Simulation summary

* CuGa3As2Se2 (P-4m2), N on Se's site, in the growth that favours it most: r2SCAN with HSE06 band edges formation energy at the VBM for charge state 0 2.65 eV, formation energy at the VBM for charge state -1 2.79 eV
* Ti2RhPt (C2/m): r²SCAN average partial charge on titanium by Bader partitioning 1.41 e, average partial charge on rhodium by Bader partitioning -1.18 e, average partial charge on platinum by Bader partitioning -1.65 e
* monoclinic AuBa$_2$As$_2$ (C2/m): r2SCAN+rVV10 C11 84.6 GPa, C12 26.9 GPa, C13 34.0 GPa, C22 103 GPa, C23 33.4 GPa, C33 78.3 GPa
* Cs3Bi2Br6Cl3 (P-3m1): r2SCAN shifted to the HSE06 gap + spin-orbit coupling long-wavelength index of refraction 2.06, ε$_∞$ 4.24, n(589 nm) 2.24, optical birefringence (λ → ∞) 0.028, birefringence at 589 nm 0.035, lowest photon energy with direct absorption coefficient α$_{dir}$ ≥ 1 μm⁻¹ 2.59 eV